Simulation summary

Sr2PdAuZn2 (Pmc2_1) by PET-OMat-S (machine-learned potential) → cell volume V 284.3 Å³, number of formula units Z 2, volume per atom 23.69 Å³
CdHg2Zn2Se5 (R3m) by r²SCAN+D3(BJ) → cell volume V (hexagonal axes) 784.0 Å³, number of formula units Z 3
K4ZnAs2 (R-3m) by DFT-r2SCAN → cell volume V (hexagonal axes, 21 atoms) 765.0 Å³
Ti2Pd3AlCl2 (I-4m2) by PBE+D3(BJ) → cell volume V 292.9 Å³, number of atoms in the cell 16